DFT results

At the r²SCAN+U level, Ba2Fe2As4O11 in I4/mcm shows a mean Bader atomic volume of barium of 23.5 Å3, a mean Bader atomic volume of iron of 9.3 Å3, a mean Bader atomic volume of arsenic of 18.7 Å3 and a mean Bader atomic volume of oxygen of 15.1 Å3.
According to DFT (r2SCAN), Ti₃TaPd₂ in P4/mmm, #123 has a g(E_F) of 0.96 per eV per atom.
At the DFT (r2SCAN) level, Sc2NS in P63/mmc shows a d_NN(Sc–N) of 2.27 Å and a d_NN(Sc–S) of 2.61 Å.
At the r²SCAN with HSE06 band edges level, a vacant Ru site in RuPSe in P2₁/c, #14 (remark: further charges may be stable) shows an emission linewidth at 300 K for electron capture by the +1 charge state of 0.18 eV.
At the DFT (r2SCAN) level, HfPd3 on InAlP2(001) shows an interfacial energy γ of 1.07 J/m2.
According to DFT (r2SCAN), Ta7Bi in Pm-3 has a formation energy of 0.05 eV atom⁻¹.
According to DFT (r2SCAN), Y₃RhIn₅ in P6̄2m, #189 has a formation energy of -0.72 eV atom⁻¹.
According to r²SCAN+rVV10, Sc₆SbS₄ in Cmcm, #63 has a bulk elastic modulus of 95 GPa.
According to r²SCAN+rVV10, PtTeSe in P3m1 has an E_exfol of 28.0 meV/Å^2, an exfoliation energy of 123 meV per atom, a vacuum level shift ΔE_vac across the layer of 0.88 eV and a monolayer thickness t (top to bottom atomic plane) of 2.73 Å.
At the hybrid DFT (HSE06) level, holes trapped by the film itself in amorphous La2O3 (mean over sites) (remark: this method missed its lab check; a learned potential made the glass) shows an ε_vert(+1→0) − E_VBM of 2.57 eV and an unrelaxed charge transition level, energy below E_CBM, +1 → 0 in the +1 geometry of 2.18 eV.
At the r²SCAN+rVV10 level, C54 TiSi2 in Fddd shows a formation energy of -0.56 eV atom⁻¹. Experimentally, TiSi2 (Fddd) has a formation enthalpy of -42.9 kcal/mol (298 K).
According to DFT (r2SCAN), Sc₂CuZn in P4/mmm, #123 has a perceptual lightness L* of 70, a color coordinate a* of 4, a b* value of 0.00 and a C* (CIELAB color) of 4.
According to DFT (PBEsol), Al₆GaP₄As₃ in R3m, #160 (+0.8% biaxial strain in the (0001) plane) has an electron band mass of 0.34 m₀.
According to r²SCAN+D3(BJ), KSi in P3m1, #156 has a mean density of states in a window of roughly ±0.2 eV centred on E_F of 0.299 states/eV per atom and a mean carrier speed at the Fermi energy of 3.441 10⁵ m/s.
At the DFT (r2SCAN) level, Ni₂Ru₃Rh₆ in P1̄, #2 shows a zz component of the Ni electric-field-gradient tensor in its principal axis system of 1.25 ×10²¹ V/m², a quadrupole asymmetry parameter for nickel of 0.42, a magnitude of the Ni quadrupole coupling constant of 4.90 MHz and a position of the highest-frequency peak in the nickel NQR spectrum of 2.52 MHz.
At the r²SCAN + SOC level, RbSb₂Se₄ in P1̄, #2 (remark: The undoped crystal's own electrons and holes change the coefficient by 10 μV/K or more up to 10¹⁸ per cm³ at 900 K, and the second set's often at heavier doping and lower temperature too. Those values hang on the gap, and on giving electrons and holes the same relaxation time. r2SCAN usually makes a gap too narrow. HSE06 gives these bands a gap of 1.56 eV) shows an undoped electrical conductivity over relaxation time at 600 K of 6.5e-05 ×10¹⁸ per Ω m s and an undoped electrical conductivity over relaxation time at 900 K of 0.0055 ×10¹⁸ per Ω m s.